crystal & space group & method & remark & result \\
\hline
cubic barium strontium iron sulfide (BaSrFe2S6) & Fm-3m & r2SCAN & doubtful & cell volume 835.6 Å³; number of formula units Z 4 \\
rhombohedral scandium calcium tin oxide (Sc2CaSnO6) & R3 & MACE-MPA-0 (machine-learned potential) & - & cell volume (hexagonal axes) 385.8 Å³; number of atoms in the cell 30; volume per atom 12.86 Å³ \\
monoclinic MgCu2SiSe2S2 & C2 & HSE06 & - & cell volume 328.0 Å³; number of formula units Z 2 \\
Hf3Os2Au2 & I4/mmm & r2SCAN & - & cell volume (Z = 2) 245.8 Å³ \\